First-principles data

When tetragonal BaPdIn2Ge (I4mm, tetragonal) is calculated with r²SCAN, the states at the Fermi level is 0.39 per eV per atom.
We ran r²SCAN on Ti5Si2Te (I4/mcm) and found that its states at the Fermi level is 0.68 per eV per atom.
When monoclinic CoPtCrO6 (C2/c, monoclinic) is calculated with r²SCAN+U, the states at the Fermi level is 0.21 per eV per atom.
When monoclinic La3Ni2Zn2 (C2/m, monoclinic) is calculated with r²SCAN, the states at the Fermi level is 0.94 per eV per atom.
We ran r²SCAN on Ca4PdAg3 (P4/mmm) and found that its states at the Fermi level is 0.58 per eV per atom.
We ran r²SCAN+rVV10 on orthorhombic La2InSb (Cmcm, orthorhombic) and found that its states at the Fermi level is 0.45 per eV per atom.
We ran r²SCAN on orthorhombic La2Pd5Zn5 (Pmmm, orthorhombic) and found that its states at the Fermi level is 0.55 per eV per atom.
When HfNb2Ge2 (P4/mbm) is calculated with r²SCAN, the states at the Fermi level is 0.23 per eV per atom.
We ran r²SCAN on tetragonal NbPdAl2 (P4/mmm, tetragonal) and found that its states at the Fermi level is 0.35 per eV per atom.
When triclinic Cu2Ti3V(PO4)6 (P1, triclinic) is calculated with r²SCAN+U, the states at the Fermi level is 0.23 per eV per atom.
When PdSnP (P21/c) is calculated with r²SCAN, the states at the Fermi level is 0.14 per eV per atom.
When rhombohedral Cu3MnCr8Se16 (R3m, rhombohedral) is calculated with r²SCAN, the states at the Fermi level is 0.34 per eV per atom.
When orthorhombic La4YSc (Cmmm, orthorhombic) is calculated with r²SCAN, the states at the Fermi level is 1.14 per eV per atom.
We ran r²SCAN on rhombohedral Mg3Al4 (R-3m, rhombohedral) and found that its states at the Fermi level is 0.34 per eV per atom.
We ran r²SCAN on Sc3Zr3RuBi2 (P-62m) and found that its states at the Fermi level is 1.11 per eV per atom.
We ran r²SCAN on monoclinic MnCoSi2 (P21, monoclinic) and found that its states at the Fermi level is 0.30 per eV per atom.